Simulation summary

crystal & space group & case & method & result \\
\hline
CaMg$_2$ZnF$_8$ & Cmmm & valence-band holes & HSE06 + SOC & Seebeck coefficient at 900 K (doping 1e+18 per cm³) 856 μV/K; Seebeck coefficient at 900 K (doping 1e+19 per cm³) 658 μV/K; Seebeck coefficient at 900 K (doping 1e+20 per cm³) 459 μV/K; Seebeck coefficient at 900 K (doping 1e+21 per cm³) 260 μV/K \\
Cd$_2$TeSe & P3m1 & valence-band holes & HSE06 + SOC & highest power factor over relaxation time (300 K) 3.7 ×10¹⁰ W/(m K² s); highest power factor over relaxation time (600 K) 10 ×10¹⁰ W/(m K² s); highest power factor over relaxation time (900 K) 18 ×10¹⁰ W/(m K² s) \\
Sr3PbHf2O9 & P-3m1 & - & r2SCAN meta-GGA & formation energy -3.10 eV per atom \\
LaAgAl & P$\bar{6}$2m & - & r2SCAN meta-GGA & electrons per atom (filled shells, Al 3p) 2.3; band centre from the Fermi level (filled shells, Al 3p) -2.22 eV \\
Fr$_2$Cs$_2$CuBr$_3$ & Cmmm & - & DD-r²SCANH & calculated band gap 3.68 eV \\
MgTi$_3$N$_4$ & Cmmm & (201)-oriented surface & RPBE & adsorption energy of C by RPBE 3.75 eV \\
TaSe2H & R3m & - & r²SCAN+D3(BJ) & hole mass (harmonic mean over directions) 0.953 m_e \\
Ta$_2$VTe$_6$ & C2/m & - & r²SCAN+rVV10 & electrons per atom (filled shells, Te 5p) 4.3; band centre from the Fermi level (filled shells, Te 5p) -2.94 eV \\
Rh8Pt & I4/mmm & - & r2SCAN meta-GGA & shear modulus 156 GPa; Young's modulus 396 GPa; Poisson ratio 0.27; density 13.5 g/cm³; hydrostatic bulk modulus 283 GPa; universal anisotropy index 0.25 \\
Rb$_2$Ag$_2$PaSe$_4$ & C2/m & - & r²SCAN+rVV10 & field gradient Vzz (Rb) -2.10 ×10²¹ V/m²; field gradient's asymmetry (Rb) 0.09; quadrupole coupling size (Rb) 6.78 MHz; highest NQR line (Rb) 3.39 MHz; field gradient Vzz (Ag) -1.33 ×10²¹ V/m²; field gradient's asymmetry (Ag) 0.44 \\
TiPt2S2Se4 & P-3m1 & - & r²SCAN+D3(BJ) & volume 20.9 Å³ per atom \\
Tl3YSc2Te6 & C2/m & - & r²SCAN + SOC & valence spin splitting 0.00 meV; valence spin splitting coefficient α 0.00 eV Å; conduction spin splitting 0.00 meV; conduction spin splitting coefficient α 0.00 eV Å \\
NbRh5Zn4 & P4/mmm & - & r2SCAN meta-GGA & interband ε2 (0.5 eV) 76; interband ε2 (0.75 eV) 48; interband ε2 (1 eV) 29; interband ε2 (1.25 eV) 22; interband ε2 (1.5 eV) 21; interband ε2 (2 eV) 19 \\
Ba$_2$Pt$_4$InGe$_3$ & P$\bar{4}$m2 & - & r2SCAN meta-GGA & plasma frequency 4.06 eV; rms Fermi velocity 4.89 ×10⁵ m/s; resistivity times mean free path 15.7 ×10⁻¹⁶ Ω m²; lowest plasma frequency 3.34 eV; highest plasma frequency 4.37 eV; resistivity times mean free path along best axis 12.9 ×10⁻¹⁶ Ω m² \\
Rb4KCu3F12 & I4/mmm & - & r2SCAN meta-GGA & energy above hull 6 meV/atom; cohesive energy 3.78 eV/atom; density 4.37 g/cm³ \\
AgC$_4$PN$_4$F$_2$ & Pbcm & - & r2SCAN meta-GGA & field gradient Vzz (Ag) -3.62 ×10²¹ V/m²; field gradient's asymmetry (Ag) 0.28; field gradient Vzz (P) -1.49 ×10²¹ V/m²; field gradient's asymmetry (P) 0.65; field gradient Vzz (F) 17.9 ×10²¹ V/m²; field gradient's asymmetry (F) 0.12 \\